Simulation summary

## F8Na2PtRb (P2/m)
HSE06 results
theoretical VBM–CBM gap: 2.5 eV

## Dy2O3 (Ia-3), Al substituting for Dy (Al_Dy), Wyckoff position 8a (0, 0, 0)
DD-RSH-CAM results
remark: further charges may be stable; 4f levels left out
charge-state transition level (2-/0) referenced to the VBM: 6.19 eV
charge-state transition level (2-/0) under the CBM: 0.72 eV

## CoIn4PdSr2 (Amm2)
r²SCAN results
V/N: 25 Å³/atom

## CoO4Re (Cmmm)
HSE06 results
theoretical smallest valence-to-conduction band separation at the same k-point: 2.24 eV

## Na2CdCl4 (Pbam)
r²SCAN results
energy above the hull (EAH): 5 meV/atom
cohesive energy of the solid: 2.99 eV per atom
mass density: 3.02 g/cm3

## diamond-cubic Ge, interstitial C (C_i) diffusion, neutral charge state, unpaired electrons: 2
r²SCAN results
migration energy for three-dimensional diffusion: 0.54 eV

## Cu32GaGe3Li16Si12 (Fmmm)
r²SCAN results
magnetic moment: 0.0 μ_B/atom

## ilmenite-type MnNiO3 (R-3), -3% biaxial strain in the (0001) plane, other dimensions held
r²SCAN results
remark: without LO-TO splitting
maximum zone-center phonon frequency (no LO-TO splitting): 722 cm^-1

## AuClO3Se (P-1), S substituting for Cl (S_Cl), Wyck. 2i, x/a = 0.27, y/b = 0.2, z/c = 0.43
HSE06 results
charge-state transition level (0/+) referenced to the VBM: 1.25 eV
donor ionization energy (0/+): 1.51 eV
acceptor ionization energy (-/0): 2.52 eV
charge-state transition level (-/0) under the CBM: 0.23 eV

## As4HgMgSi2 (I-4)
derived from HSE06, and from the study of doping limits (r2SCAN, against HSE06's band edges) results
Fermi energy range ΔE_F between the two doping limits: 1.33 eV

## PdRuTi4 (P4/mmm), biaxially strained by -1% in the (001) plane
HISS results
V/N: 15 Å³/atom

## zinc-blende BP, 300 K
r²SCAN results
median mean free path of heat carriers: 630 nm
median group velocity v_g of the heat carriers: 6.6 km/s
median lifetime of heat-carrying phonons: 93 ps

## Bi2FeO6Ti (C2/c)
r2SCAN+U results
nearest-neighbour Ti–O distance: 1.95 Å
nearest-neighbour Fe–O distance: 2.08 Å
nearest-neighbour Bi–O distance: 2.20 Å

## LuCoC (P42/mmc), (001) surface, ending in half a plane of Lu over CoC
r²SCAN results
mean specific surface energy: 2.39 J/m2
mean tensile surface stress τ (in-plane average): 0.4 N/m

## C19H12ClN3O (P-1)
r2SCAN+rVV10 results
Cl quadrupolar coupling constant C_Q (absolute value): 66.9 MHz
highest ν_NQR(Cl): 33.5 MHz

## KGdTe2 (R-3m)
r2SCAN+rVV10 shifted to the HSE06 gap results
theoretical excess of the optical onset over the energy gap: 0.38 eV
photon energy at which the direct absorption coefficient reaches 10 μm⁻¹: 2.78 eV
direct absorption coefficient at 589 nm: 0.39 per μm
ideal PCE at 0.5 μm absorber thickness (direct transitions only): 15.7 %

## CoNi2Ti3 (P4/mmm)
r²SCAN results
absorptive part of the interband relative permittivity at 3 eV: 23
absorptive part of the interband relative permittivity at 5 eV: 12

## Ruddlesden-Popper Al2La2O7Sr (I4/mmm), Zr substituting for La (Zr_La)
DD-RSH-CAM results
remark: further charges may be stable
charge-state transition level (0/+) referenced to the VBM: 5.49 eV
donor ionization energy (0/+): 0.14 eV

## NbPt (Pmma), under uniaxial strain of -1.6% in the [001] direction
HSE06 results
lowest zone-centre optic mode frequency (negative when imaginary): 78.01 cm^-1

## Sr2RhAs (Amm2)
r2SCAN+rVV10 results
reflectivity (450 nm): 41 %
reflectivity (550 nm): 47 %
reflectivity (633 nm): 50 %
reflectivity (650 nm): 50 %

## K2PdBr6 (Fm-3m)
r2SCAN+rVV10 results
energy above the hull (EAH): 0.0 meV/atom
cohesive energy of the solid: 2.79 eV per atom
mass density: 4.18 g/cm3

## AgMn2GeTe4 (I-42m)
r2SCAN+rVV10 results
on-site magnetic moment m_Mn: 4.31 Bohr magnetons
on-site magnetic moment m_Ge: -0.04 Bohr magnetons
on-site magnetic moment m_Te: -0.05 Bohr magnetons

## Cs2SiTe4 (C2/m)
r2SCAN+rVV10 results
nearest-neighbour Si–Te distance: 2.44 Å
nearest-neighbour Cs–Te distance: 3.82 Å

## BaTiO3 (Amm2), Nb on Ti's site
DD-RSH-CAM results
remark: further charges may be stable; By its imaginary polar vibration the perfect crystal would distort at 0 K, and these numbers are for the undistorted form
charge-state transition level (0/+) referenced to the VBM: 3.50 eV
donor ionization energy (0/+): 1.43 eV

## Ca2LiPuTe4 (P2/m)
r2SCAN+rVV10 results
energy above the hull (EAH): 30 meV/atom
cohesive energy of the solid: 4.07 eV per atom
mass density: 5.63 g/cm3
formation enthalpy with spin-orbit coupling: -1.581 eV per atom

## CaTe(100) (Fm-3m) on a BeSe(100) (F-43m) substrate
r2SCAN+rVV10 results
interface separation energy: 0.539 J/m2
minimum atom–atom distance between film and substrate: 2.43 Å
interfacial dipole: -1.26 eV

## C16H16ClN3O4 (P-1)
r2SCAN+rVV10 results
energy spacing of the two uppermost valence bands: 0.16 eV

## DyH2(111) (Fm-3m) on an YNbO4(22-1) (C2/c) substrate
r2SCAN+rVV10 results
remark: this method failed a lab check: work of separation
interface separation energy: 1.91 J/m2

## Pr2Rh5Sn4 (Fmmm)
r²SCAN results
rigidity modulus: 43 GPa
Young's modulus E: 114 GPa

## Rb2PtCl6 (Fm-3m), Nd on Pt's site
r2SCAN+rVV10 with HSE06 band edges results
photoluminescence linewidth at room temperature for recombination of a conduction-band electron with the defect in charge state 0: 0.60 eV

## Nb3S5Te (P31m)
HSE06+D3(BJ) results
theoretical VBM–CBM gap: 0.0 eV

## As4BeSn2Zn (I-4)
r²SCAN results
energy above the hull (EAH): 5 meV/atom
cohesive energy of the solid: 3.16 eV per atom
mass density: 5.35 g/cm3
formation enthalpy with spin-orbit coupling: -0.250 eV per atom